Computed values

| Formula | Space group | Case | Theory | Thermopower at room temperature for electron doping of 10²⁰ cm⁻³ in the DOS scattering model [μV/K] | Seebeck coefficient at room temperature and a hole concentration of 10²⁰ cm⁻³ (scattering rate proportional to the DOS) [μV/K] |
|---|---|---|---|---|---|
| In<sub>5</sub>TlSe<sub>7</sub> | No. 11 | temperature: 300, doping: 20 | scattering in proportion to the density of states in r2SCAN with spin-orbit coupling | 4 | 26 |